Simulation summary

Formula & Space group & Theory & Cell volume [Å³] & Number of formula units Z \\
\hline
SnO$_2$ & P$\bar{3}$m1 & r²SCAN+rVV10 & 39.51 & 1 \\